First-principles data

LiZnP (F-43m), -1.5% uniaxial strain along [111]; PET-OMAD-S (machine-learned potential); energy difference ΔE with respect to the unstrained lattice: 1.533 meV/atom; uniaxial stress σ (positive in tension): -2.176 GPa
InIr2Te4 (C2/m); r2SCAN+rVV10; mass density: 8.52 g cm⁻³; E$_{coh}$ per atom: 4.21 eV/atom; DOS at the Fermi level: 0.15 per eV per atom
ZnRb$_{2}$Br$_{4}$ (P2$_{1}$/m); r2SCAN+rVV10; K$_{0}$: 14 GPa
Pb2ThGe2O8 (R-3m); r2SCAN+rVV10 (remark: without LO-TO splitting); top zone-centre optical mode: 842 cm-1
PdIr$_{2}$Ca$_{2}$Si (C2/m); DFT (r2SCAN); net magnetization: 0.0 μB/atom
HfSSe (P2/m), under biaxial strain of +0.75% in the (100) plane; PBE+D3(BJ); calculated band-gap energy: 0.4 eV
ZnTe with 10% CdTe, doped with 10^18.2 cm⁻³ As, grown at 500 °C with anion share 0.4; r2SCAN (remark: an upper limit); decimal logarithm of the compensation charge density in cm⁻³: 12
UPtN$_{2}$Br$_{2}$ (Pmma); r2SCAN+rVV10; mass density: 8.79 g cm⁻³; decomposition energy ΔE$_{d}$ (compound minus competing phases): 444 meV/atom; E$_{coh}$ per atom: 4.75 eV/atom; DOS at the Fermi level: 0.08 per eV per atom